First-principles data

Compound, Space group, Theory, Direction-averaged hole mass mh (harmonic mean) [m_e]
CaBi2TiO6, R3, r2SCAN, 2.780